AlCo₈Ti₃ (Pmmm) / DFT-r2SCAN (remark: doubtful: it relaxed to a cell whose proportions differ from the given one's by over 8%; another spin order may be lower) / magnetic moment: 5.29 μB/formula unit